{"formula": "EuRhSb", "sg": "Pnma", "xc": "DFT-r2SCAN", "magnetic moment per formula unit [μB]": 0.00}
{"formula": "TlPd₂Te₃", "sg": "R3̄m, No. 166", "xc": "r²SCAN+rVV10", "magnetic moment per formula unit [μB]": 0.00}
{"formula": "Fe₃Co₅", "sg": "Imm2, No. 44", "xc": "DFT-r2SCAN", "magnetic moment per formula unit [μB]": 18.1}
{"formula": "Pd₄In₃Ge", "sg": "Im3̄m, No. 229", "xc": "DFT-r2SCAN", "magnetic moment per formula unit [μB]": 0.00}
{"formula": "SiH₃I", "sg": "P2₁/c, No. 14", "xc": "r²SCAN+D3", "magnetic moment per formula unit [μB]": 0.00}
{"formula": "Y2NiIn8", "sg": "P4/mmm", "xc": "DFT-r2SCAN", "magnetic moment per formula unit [μB]": 0.00}
{"formula": "LiMnAlO₄", "sg": "Imma, No. 74", "xc": "r²SCAN+U", "magnetic moment per formula unit [μB]": 0.00}
{"formula": "LaFeO3", "sg": "P4mm", "xc": "rev-vdW-DF2", "magnetic moment per formula unit [μB]": 0.00}